Simulation summary

We ran r2SCAN meta-GGA on ZrAl3SiC4 [P3m1] and found that its formation enthalpy is -0.34 eV/atom.
We ran PET-OMAD-S (machine-learned potential) on PdPt3 [Pm-3m] and found that its formation enthalpy is -0.04 eV/atom.
When plutonium magnesium boride (Pu2MgB2) [P-3m1] is calculated with DFT (PBE), the formation enthalpy is -0.25 eV/atom.
We ran r2SCAN+rVV10 on cesium mercury tin sulfide (Cs2HgSnS4) [Fddd] and found that its formation enthalpy is -0.88 eV/atom.